Simulation summary

According to PBEsol+DMFT, VMnGa₂ (F4̄3m, no. 216) has a Sommerfeld coefficient γ of 0.960 mJ/(mol K²).
According to PBEsol+DMFT, an ultrathin sheet of Hf₂VTe₆ (C2/m, no. 12) (2 layers) has a Sommerfeld coefficient γ of 56.349 mJ/(mol K²).
According to PBEsol+DMFT, CoCu₃Au₄In₄ (P2/m, no. 10) has a Sommerfeld coefficient γ of 15.82 mJ/(mol K²).
According to PBEsol+DMFT, Zr2PdGe (P4/mmm) has a Sommerfeld coefficient γ of 8.016 mJ/(mol K²).
At the PBEsol+DMFT level, C₆H₈Cl₆Cu₂N₄ (P1̄, no. 2) (-2.4% biaxial strain in the (001) plane) (remark: not the ground state) shows a Sommerfeld coefficient γ of 31.51 mJ/(mol K²).
At the PBEsol+DMFT level, NbAgCo₃Ni (R3m, no. 160) shows a Sommerfeld coefficient γ of 46.650 mJ/(mol K²).
At the PBEsol+DMFT level, NbWMoS₆ (P3m1, no. 156) shows a Sommerfeld coefficient γ of 6.633 mJ/(mol K²).
According to PBEsol+DMFT, Mo₂CrRhN (P4/mmm, no. 123) has a Sommerfeld coefficient γ of 18.965 mJ/(mol K²).
According to PBEsol+DMFT, Mo₄Rh (R3̄m, no. 166) has a Sommerfeld coefficient γ of 14.380 mJ/(mol K²).
According to PBEsol+DMFT, Co₂CuAl (Fmmm, no. 69) has a Sommerfeld coefficient γ of 43.32 mJ/(mol K²).
At the PBEsol+DMFT level, the (101) surface of Ti4NbGa3 (I4/mcm) (4.5 Å film) shows a Sommerfeld coefficient γ of 26.944 mJ/(mol K²).
At the PBEsol+DMFT level, FeSi5 (I4/mcm) shows a Sommerfeld coefficient γ of 4.416 mJ/(mol K²).
At the PBEsol+DMFT level, Cr₂Mn (Cmcm, no. 63) (-1.6% biaxial strain in the (010) plane) shows a Sommerfeld coefficient γ of 12.513 mJ/(mol K²).
At the PBEsol+DMFT level, Mo₂GaC (R3̄m, no. 166) (on the lattice of Cr2GaC) shows a Sommerfeld coefficient γ of 10.324 mJ/(mol K²).
According to PBEsol+DMFT, LaZrNi₂ (Amm2, no. 38) has a Sommerfeld coefficient γ of 9.608 mJ/(mol K²).
At the PBEsol+DMFT level, a (101)-oriented surface of CoPd₄Al₅ (P4/mmm, no. 123) (5.8 Å film) shows a Sommerfeld coefficient γ of 17.43 mJ/(mol K²).
According to PBEsol+DMFT, VIr2Zn (P4/mmm) (at 2 GPa) has a Sommerfeld coefficient γ of 9.436 mJ/(mol K²).
According to PBEsol+DMFT, MgTaNi₂ (P4/mmm, no. 123) (on the lattice of MgTaRh2) has a Sommerfeld coefficient γ of 5.148 mJ/(mol K²).
According to PBEsol+DMFT, Fe2GaC (P-6m2) (-1% biaxial strain in the (10-10) plane) has a Sommerfeld coefficient γ of 30.340 mJ/(mol K²).
At the PBEsol+DMFT level, Ti6NO2 (P-31m) shows a Sommerfeld coefficient γ of 17.847 mJ/(mol K²).
According to PBEsol+DMFT, BaCo2B2 (I4/mmm) has a Sommerfeld coefficient γ of 4.620 mJ/(mol K²).
At the PBEsol+DMFT level, Ti₆O (P3̄1c, no. 163) (+1.2% biaxial strain in the (10-10) plane) shows a Sommerfeld coefficient γ of 9.457 mJ/(mol K²).
According to PBEsol+DMFT, a film with its surfaces parallel to the (001) planes of TaRh (about 11 Å thick ({0001} on the underlying hexagonal axes), with Ir for the outermost Rh) (remark: doubtful: the cells may differ in a second way, such as a distortion that only some of them made, so their differences needn't come from the stated change) has a Sommerfeld coefficient γ of 2.948 mJ/(mol K²).
According to PBEsol+DMFT, a (101)-oriented surface of TiCo₅Al₄ (P4/mmm, no. 123) (5.6 Å film) has a Sommerfeld coefficient γ of 45.38 mJ/(mol K²).